Calculated properties

With diffusion Monte Carlo on cohesion (with LDA's fixed nodes), we obtain for wurtzite BeTe [P63mc] a cohesive energy by diffusion Monte Carlo of 3.40 eV per atom. Measurements on BeTe (F-43m) find a cohesive energy of 661 kJ/mol (heats of formation).
With PET-OMat-S (machine-learned potential), we obtain for Ta₄Nb₂Mo [Cmmm] a transverse speed of sound in a polycrystal of 2.293 km/s and an elastic Debye temperature of 290.7 K.
Calculations on InSn₂Bi [I-42d] with r2SCAN+rVV10 yield an interband ε2 (0.5 eV) of 8.6, an interband ε2 (0.75 eV) of 29, an interband ε2 (1 eV) of 26, an interband ε2 (1.25 eV) of 20, an interband ε2 (1.5 eV) of 14 and an interband ε2 (2 eV) of 16.
With r2SCAN+rVV10 with HSE06 band edges, we obtain for substitutional F on the Se site (F_Se) in Cs₂CdSn₃Se₈ [P2₁2₁2₁] (4a site at (0.24, 0.63, 0.16)) (remark: further charges may be stable) a transition level above valence band (+1/-1) of 1.51 eV and a transition level below conduction band (+1/-1) of 0.51 eV.
With PBEsol, we obtain for substitutional In on the Sn site (In_Sn) in YScPd₄Sn₂ [R-3m] (on 1 of 8 sublattice sites) a density of states within about 0.4 eV of the Fermi level of 0.491 states/eV per atom.
Calculations on Sc₃Pd₂Pt [P-3m1] with r2SCAN yield a resistivity times mean free path along worst axis of 10.7 ×10⁻¹⁶ Ω m².
With r2SCAN, we obtain for Zn₂Ti₂SnO₇ [Cmcm] a mean electron effective mass of 2.10 electron masses.
With r2SCAN, we obtain for CoPTe [Pmn21] a states at the Fermi level of 0.099 per eV per atom.